In2Ga2SiO8 [C2/m] was studied in DFT-PBE, where its volume of the conventional unit cell equals 324.6 Å³ and its number of atoms in the cell equals 26.
Ag4TiS4 [I-42m] was studied in r2SCAN+rVV10, where its volume of the unit cell (Z = 2) equals 365.4 Å³.
Within DFT (r2SCAN), CsLi11Nb12O24 [P-3] is found to have a volume of the unit cell (48 atoms) of 510.7 Å³.
Mg2C2O3Se3 [C2] was studied in SevenNet-l3i5 (machine-learned potential), where its unit cell volume (Z = 2) equals 407.3 Å³ and its volume per atom equals 20.36 Å³.
Within Stillinger-Weber (force field), ordered CdS0.8Te0.2 [I-4] is found to have a cell volume of 529.7 Å³ and a number of atoms in the cell of 20.
Within DFT (r2SCAN), Ce2MnO2S2 [C2/m] is found to have a unit-cell volume (Z = 2) of 257.9 Å³ and a volume per atom of 18.42 Å³.
Within SevenNet-l3i5 (machine-learned potential), CdMnSSe [Cm] (remark: doubtful) is found to have a cell volume of 208.5 Å³ and a number of atoms in the cell of 8.
TlZnVO4 [R3] was studied in DFT (r2SCAN), where its volume of the unit cell (hexagonal axes) equals 371.1 Å³, its number of atoms in the cell equals 21 and its volume per atom equals 17.67 Å³.
Within r2SCANh, KTaO3 [Pm-3m] is found to have a conventional cell volume of 63.10 Å³ and a number of formula units Z of 1.
Within DFT (r2SCAN), α-CsReO4 [I41/amd] is found to have a cell volume of 515.5 Å³ and a number of formula units Z of 4.
Within HSE12, MgLaGa4 [F-43m] is found to have a conventional cell volume (Z = 4) of 499.0 Å³ and a volume per atom of 20.79 Å³.
Sn5Ge3 [P-43m] was studied in DFT-PBEsol, where its unit cell volume equals 240.1 Å³ and its number of formula units Z equals 1.
Ti2SiO6 [C2] was studied in DFT (r2SCAN), where its unit-cell volume equals 291.8 Å³ and its number of atoms in the cell equals 18.
Within DFT (r2SCAN), Tl2PbICl3 [Cm] (remark: doubtful: it relaxed to a cell whose proportions differ from the given one's by over 8%) is found to have a unit cell volume of 531.7 Å³ and a number of formula units Z of 2.
Sn [R-3m] was studied in DFT-PBE, where its unit cell volume (hexagonal axes) equals 87.76 Å³ and its number of atoms in the cell equals 3.
1T-HfS2 [P-3m1] was studied in r2SCAN+D3(BJ), where its unit-cell volume equals 66.53 Å³ and its number of atoms in the cell equals 3.
Within DFT (r2SCAN), Al2InGaTe3Se [Immm] is found to have a cell volume V (16 atoms) of 404.0 Å³.
Within MACE-MPA-0 (machine-learned potential), fcc Fe (remark: not the ground state) is found to have a unit cell volume (4 atoms) of 41.18 Å³.
Within MACE-MPA-0+D3(BJ) (machine-learned potential), YGaN2 [P-4m2] is found to have a unit-cell volume of 58.37 Å³ and a number of formula units Z of 1.
CuFeRu2O6 [C2/m] was studied in r2SCAN+U, where its volume of the conventional unit cell (Z = 12) equals 1315 Å³.
Ba2Mn2Bi2O [P63/mmc] was studied in DFT (r2SCAN), where its conventional cell volume (Z = 2) equals 404.9 Å³.
Fr2WBr6 [Fm-3m] was studied in DFT-PBEsol, where its volume of the unit cell equals 1221 Å³ and its number of formula units Z equals 4.
Within SevenNet-l3i5 (machine-learned potential), CuLaO2 [C2/m] is found to have a unit cell volume (8 atoms) of 146.6 Å³ and a volume per atom of 18.33 Å³.
Within HSE06+D3(BJ), Nb2Ta2S7Te [Pm] is found to have a unit cell volume of 230.2 Å³ and a number of formula units Z of 1.
Within DFT-PBEsol, NiRhCu3 [Imm2] is found to have a conventional cell volume (10 atoms) of 116.4 Å³.
Within DFT (r2SCAN), La3NiO4 [R-3m] is found to have a unit cell volume (hexagonal axes) of 1577 Å³ and a number of formula units Z of 12.
Within DFT (LDA), wurtzite CdTe [P63mc] is found to have a cell volume (4 atoms) of 132.5 Å³ and a volume per atom of 33.14 Å³.
Within EAM (force field), Fe2NiPd [C2/m] is found to have a volume of the unit cell of 100.1 Å³ and a number of formula units Z of 2.
ZnCoS2 [P-4m2] was studied in DFT (r2SCAN), where its unit cell volume (Z = 2) equals 150.4 Å³ and its volume per atom equals 18.80 Å³.
Within DFT (r2SCAN), orthorhombic MnNiGe [Pnma] is found to have a unit cell volume (12 atoms) of 158.0 Å³.
Within DFT (LDA), Cu2Ir [Cmcm] is found to have a unit-cell volume of 146.5 Å³ and a number of formula units Z of 4.
Within PET-OMat-S (machine-learned potential), Cs4KH5 [R-3m] is found to have a unit cell volume (hexagonal axes) of 935.8 Å³, a number of atoms in the cell of 30 and a volume per atom of 31.19 Å³.